Within r²SCAN, ZrSnO4 (I4_1/a) is found to have an electron effective mass of 0.53 mₑ. Within r2SCAN+rVV10, LaAgSe2 (P2_12_12_1) is found to have an electron effective mass of 1.30 mₑ. chalcopyrite AgGaS2 (I-42d) (+1.6% biaxial strain in the (100) plane, other dimensions held) was studied in r²SCAN, where its electron effective mass equals 0.17 mₑ. Within r²SCAN, AgTaP2O6(P2O7) (P2_12_12_1) is found to have an electron effective mass of 9.80 mₑ. Within PBEsol, K2Au2ZrTe4 (C222) (remark: doubtful) is found to have an electron effective mass of 0.43 mₑ. In2LuAlS6 (R3) was studied in PBEsol, where its electron effective mass equals 0.22 mₑ. Within r2SCAN+U, alpha-PbO2-type manganese(II) fluoride is found to have an electron effective mass of 0.52 mₑ. In2GaAl2N5 (I-4m2) was studied in optB86b-vdW, where its electron effective mass equals 0.14 mₑ.